Within r2SCAN, ScNiBN (space group #129) is found to have a rigidity modulus of 115 GPa, an E of 293 GPa, a Poisson coefficient of 0.27, a mass per unit volume of 5.32 g/cc, a bulk modulus B of 211 GPa and a universal anisotropic index of 0.40.
Co3Al2Si (space group #164) was studied in r2SCAN, where its rigidity modulus equals 120 GPa and its E equals 301 GPa.
Sc4GeP2 (space group #63) was studied in r2SCAN, where its rigidity modulus equals 48.7 GPa, its E equals 124 GPa, its Poisson coefficient equals 0.27, its mass per unit volume equals 3.65 g/cc, its bulk modulus B equals 89.0 GPa and its universal anisotropic index equals 0.35.
LuPaO4 (space group Pmmn) was studied in r2SCAN, where its rigidity modulus equals 91 GPa and its E equals 238 GPa.
Ni2FeO2(BO3) ludwigite was studied in r²SCAN+U, where its rigidity modulus equals 83 GPa and its E equals 218 GPa.
Within r²SCAN+rVV10, Zr3Ru4Bi (space group #229) is found to have a rigidity modulus of 51 GPa and an E of 141 GPa.
Sc6FeSb2 (space group P-62m) was studied in r2SCAN, where its rigidity modulus equals 45 GPa and its E equals 113 GPa.
ScRhIn4Ga (space group #123) was studied in r2SCAN, where its rigidity modulus equals 37.6 GPa, its E equals 98.3 GPa, its Poisson coefficient equals 0.31, its mass per unit volume equals 7.70 g/cc, its bulk modulus B equals 84.8 GPa and its universal anisotropic index equals 0.33.
Within r2SCAN, Ti2Pd2InAl (space group P-6m2) is found to have a rigidity modulus of 46.3 GPa, an E of 125 GPa, a Poisson coefficient of 0.35, a mass per unit volume of 7.59 g/cc, a bulk modulus B of 133 GPa and a universal anisotropic index of 0.93.
Within r²SCAN+rVV10, MnAs2Te4 (space group #12) is found to have a rigidity modulus of 14.3 GPa, an E of 36.8 GPa, a Poisson coefficient of 0.29, a mass per unit volume of 5.98 g/cc, a bulk modulus B of 27.1 GPa and a universal anisotropic index of 4.3.
Within r2SCAN, Ta3In (space group #123) is found to have a rigidity modulus of 81.8 GPa, an E of 212 GPa, a Poisson coefficient of 0.29, a mass per unit volume of 14.6 g/cc, a bulk modulus B of 169 GPa and a universal anisotropic index of 0.44.
Within r2SCAN, Ag3(O2)F2 (space group #12) is found to have a rigidity modulus of 10.5 GPa, an E of 29.9 GPa, a Poisson coefficient of 0.42, a mass per unit volume of 6.89 g/cc, a bulk modulus B of 48.9 GPa and a universal anisotropic index of 3.8.
Within r2SCAN, Ni7Si8 (space group #10) is found to have a rigidity modulus of 86.1 GPa, an E of 223 GPa, a Poisson coefficient of 0.30, a mass per unit volume of 5.76 g/cc, a bulk modulus B of 179 GPa and a universal anisotropic index of 0.21.
Within r2SCAN, Ba2TiOF6 (space group #9) is found to have a rigidity modulus of 29.8 GPa, an E of 77.0 GPa, a Poisson coefficient of 0.29, a mass per unit volume of 4.89 g/cc, a bulk modulus B of 61.6 GPa and a universal anisotropic index of 0.29.
Within r2SCAN, BiMgO3 (space group P21/c) is found to have a rigidity modulus of 64.6 GPa, an E of 168 GPa, a Poisson coefficient of 0.30, a mass per unit volume of 7.30 g/cc, a bulk modulus B of 139 GPa and a universal anisotropic index of 0.28.
ReRuP (space group #62) was studied in r2SCAN, where its rigidity modulus equals 143 GPa and its E equals 370 GPa.